Simulation summary

| Formula | Space group | Case | lab value | Theory | Remark | Result |
|---|---|---|---|---|---|---|
| La2Mg2Rh4B | I4/mmm, tetragonal | - | - | r²SCAN | - | interband part of Im ε(ω) at a photon energy of 0.5 eV 46; interband part of Im ε(ω) at a photon energy of 0.75 eV 34; interband part of Im ε(ω) at a photon energy of 1 eV 25; interband part of Im ε(ω) at a photon energy of 1.25 eV 22; interband part of Im ε(ω) at a photon energy of 1.5 eV 19; interband part of Im ε(ω) at a photon energy of 2 eV 21 |
| ordered LaIn0.5Al0.5O3 | P21/c, monoclinic | - | - | r2SCAN + SOC | - | VB spin splitting 0.00 meV; valence-band spin-splitting coefficient α 0.00 eV Å; conduction-electron spin splitting 0.00 meV; spin-splitting coefficient α for conduction electrons 0.00 eV Å |
| ordered InAl0.5Ga0.5Se3 | P1, triclinic | - | - | rev-vdW-DF2 | doubtful: it includes the strain energy of another functional's geometry | mixing enthalpy with respect to Cc InGaSe3 and Cc InAlSe3 0.419 meV per atom |
| CoAlSi | P21/m, monoclinic | (100)-oriented surface, Si-terminated, with Al beneath | - | r²SCAN | - | surface energy γ 1.4 J/m^2 |
| Ba2MgMoO6 | Fm-3m, cubic | N incorporated on the O sublattice (N_O), in the growth that favours it most | - | r2SCAN with HSE06 band edges | further charges may be stable | formation energy ΔE_f with the Fermi level at the center of the bandgap 2.05 eV |
| PdCu12Au3 | P4/mmm | - | - | r²SCAN | - | Pd 4d electron count per atom (filled states) 9.5; occupied Pd 4d band centre relative to E_F -3.17 eV; Cu 3d electron count per atom (filled states) 9.8; occupied Cu 3d band centre relative to E_F -2.70 eV; Au 5d electron count per atom (filled states) 9.7; occupied Au 5d band centre relative to E_F -5.28 eV |
| SrRu(PO4)2 | C2/m, monoclinic | - | - | r²SCAN | - | hole effective mass at 2° from the c axis 5.5 m₀; hole effective mass along b 7.2 m₀; effective mass of holes at 2° to the bc-plane normal 29 m₀ |
| YSiO | R-3m | - | - | r2SCAN shifted to the HSE06 gap | - | theoretical absorption edge offset above E_g 0.57 eV; threshold energy for direct absorption of 10 per micrometer 2.30 eV; direct absorption coefficient at 589 nm 2.8 per μm; ideal solar cell efficiency for a 0.5 μm thick absorber with direct absorption only 17.2 % |
| MnTi5S10 | P-3m1, trigonal | - | - | r2SCAN+rVV10 | - | d ln M/d ln V 0.59; hydrostatic bulk modulus 37.9 GPa |
| Ta5Mo4Rh | P4/mmm, tetragonal | - | - | r²SCAN | - | real relative permittivity (n² − k²) at 633 nm -4.8; imaginary relative permittivity (2nk) at 633 nm 25 |
| hexagonal CuAlO2 (10-10) grown on SrHCl (001) | - | - | - | r2SCAN+rVV10 with HSE06 band edges | - | hole barrier from CuAlO2 into SrHCl 0.927 eV; electron barrier from SrHCl into CuAlO2 -0.611 eV |
| ZrNb2VN4 | P2/m | spins alternating (001) planes | - | GGA-PBEsol | - | magnetization M 0.0 μB per atom |
| Zr2TiO6 | P42/mnm, tetragonal | (100)-oriented surface, 4.8 Å film | - | HSE | - | theoretical VBM–CBM gap 5.4 eV |
| Y2Rh5B2Sb | P4/mbm | - | - | r²SCAN | - | real relative permittivity (n² − k²) at 633 nm 6.2; imaginary relative permittivity (2nk) at 633 nm 17 |
| Co4Be17Al3 | P-43m, cubic | spin-orbit: if heavy | - | r²SCAN | - | ρ_ph(300 K) along the best-conducting direction (r2SCAN, SOC-corrected where applicable) 19.64 μΩ cm; resistivity along the most resistive direction divided by that along the least resistive (r²SCAN, any spin-orbit correction included) 1.00; phonon contribution to the resistivity at 77 K from Ziman's formula with the r2SCAN functional and any spin-orbit coupling (SOC) correction 0.75 μΩ cm; phonon-limited (1/ρ)(dρ/dT) at T = 300 K 0.531 % per K; electron transport relaxation time τ_tr at 300 K (Drude model, r2SCAN, incl. any SOC correction) 29.7 fs; plasma energy ħω_p calculated with r2SCAN, including any SOC shift 2.90 eV |
| CdGePBi | I212121, orthorhombic | - | - | PET-OMat-S (machine-learned potential) | - | formation energy 0.1 eV/atom |
| calcium ferrite-type CaAl2O4 | - | - | CaAl2O4 (monoclinic, P21/c): density = 2.98 g/cm³ (298 K) | r²SCAN | - | energy above the hull (EAH) 32 meV per atom; cohesive energy of the solid 6.24 eV/atom; mass density 3.99 g cm⁻³ |
| Mg2Ta2O7 | P-1, triclinic | at 600 K | - | r²SCAN | - | Λ_median of heat-carrying phonons 3.4 nm; median group velocity of heat-carrying phonons 2.7 km/s; median heat-carrier lifetime 1.6 ps |
| Na4LaNp3Se8 | R-3m, rhombohedral | - | - | r2SCAN+rVV10 | - | effective density of states at the valence band edge at 300 K 8.1e+19 per cm³; E(VB) − E(VB−1) in the spin channel of the valence-band maximum 0.00 eV; splitting between the highest spin-up and highest spin-down valence states 1.66 eV |
| Zr2TiNi2Pd2As4 | Pm, monoclinic | - | - | r2SCAN + SOC | The undoped crystal's own electrons and holes change the coefficient by 10 μV/K or more up to 10²⁰ per cm³ at 300 K, up to 10²¹ at 600 K and up to 10²¹ at 900 K, and the second set's often at heavier doping and lower temperature too. Those values, of which some even have their sign reversed, hang on the overlap, and on giving electrons and holes the same relaxation time. r2SCAN can close a real gap. HSE06 gives these bands no gap | S (undoped, τ ∝ 1/DOS, 300 K) 3 μV K⁻¹; S (undoped, τ ∝ 1/DOS, 600 K) 20 μV K⁻¹; S (undoped, τ ∝ 1/DOS, 900 K) 28 μV K⁻¹ |
| Cs4(OH)I3 | P4mm, tetragonal | - | - | HSE | - | theoretical minimum direct band gap 4.32 eV |
| Ti3RuCN3 | P4mm, tetragonal | - | - | HSE | - | lowest optical-branch frequency at the BZ center (negative for an imaginary mode) -77.55 cm⁻¹ |
| CaMgS2 | P4/mmm, tetragonal | - | - | mBEEF | - | reciprocal of the direction-averaged inverse hole effective mass 0.547 m₀; energy per atom referenced to the R-3m structure 65.22 meV per atom |
| La2Ru3IrGe4 | P-4m2, tetragonal | - | - | r²SCAN | - | DOS at E_F with SOC 0.41 per eV per atom |